Computed values

| Formula | Space group | Method | Result |
|---|---|---|---|
| PbC4NH5S2 | P-1 | DFT (r2SCAN) | mean Bader effective charge QB of N -1.14 e; mean Bader effective charge QB of H 0.18 e; mean Bader effective charge QB of Pb 1.06 e; mean Bader effective charge QB of C 0.00 e; mean Bader effective charge QB of S -0.41 e |
| LiSrGaP2 | C2/m | DFT (r2SCAN) | mean Bader effective charge QB of Li 0.86 e; mean Bader effective charge QB of Sr 1.46 e; mean Bader effective charge QB of Ga 0.78 e; mean Bader effective charge QB of P -1.55 e |
| Ge14Si17P | Pm | DFT (r2SCAN) | mean Bader effective charge QB of Ge -0.21 e; mean Bader effective charge QB of Si 0.27 e; mean Bader effective charge QB of P -1.61 e |
| Li3CuAt4 | I-42m | r²SCAN+rVV10 | mean Bader effective charge QB of Li 0.88 e; mean Bader effective charge QB of Cu 0.30 e; mean Bader effective charge QB of At -0.74 e |
| potassium cadmium trichloride | Pnma | r²SCAN+rVV10 | mean Bader effective charge QB of K 0.86 e; mean Bader effective charge QB of Cd 1.21 e; mean Bader effective charge QB of Cl -0.69 e |
| Rb2KVF6 | C2/m | r²SCAN+U | mean Bader effective charge QB of Rb 0.91 e; mean Bader effective charge QB of K 0.89 e; mean Bader effective charge QB of V 2.11 e; mean Bader effective charge QB of F -0.80 e |
| Ba5Al5Ge | P-6m2 | DFT (r2SCAN) | mean Bader effective charge QB of Ba 1.07 e; mean Bader effective charge QB of Al -0.65 e; mean Bader effective charge QB of Ge -2.10 e |
| BaPd3Te2 | C2/m | DFT (r2SCAN) | mean Bader effective charge QB of Ba 1.35 e; mean Bader effective charge QB of Pd -0.22 e; mean Bader effective charge QB of Te -0.35 e |
| Ni16GeP5 | P-1 | DFT (r2SCAN) | mean Bader effective charge QB of Ni 0.11 e; mean Bader effective charge QB of Ge 0.08 e; mean Bader effective charge QB of P -0.36 e |
| V2Pt9Al | P4/mmm | DFT (r2SCAN) | mean Bader effective charge QB of V 1.43 e; mean Bader effective charge QB of Pt -0.55 e; mean Bader effective charge QB of Al 2.13 e |
| C16H18OS | P-1 | r²SCAN+rVV10 | mean Bader effective charge QB of C -0.05 e; mean Bader effective charge QB of H 0.05 e; mean Bader effective charge QB of O -1.34 e; mean Bader effective charge QB of S 1.25 e |
| Cu2Ge | P4/nmm | DFT (r2SCAN) | mean Bader effective charge QB of Cu 0.02 e; mean Bader effective charge QB of Ge -0.04 e |
| C28H28Cl6Fe2N4O2S2 | P-1 | r²SCAN+rVV10 | mean Bader effective charge QB of Cl -0.20 e |
| La3AgIn3Ge2 | P-62m | DFT (r2SCAN) | mean Bader effective charge QB of La 1.38 e; mean Bader effective charge QB of Ag -0.77 e; mean Bader effective charge QB of In -0.24 e; mean Bader effective charge QB of Ge -1.33 e |
| Zr3RuGa3 | C2/m | DFT (r2SCAN) | mean Bader effective charge QB of Zr 1.43 e; mean Bader effective charge QB of Ru -1.25 e; mean Bader effective charge QB of Ga -1.01 e |
| BaMg5Ge2 | Immm | DFT (r2SCAN) | mean Bader effective charge QB of Ba 1.15 e; mean Bader effective charge QB of Ge -3.11 e |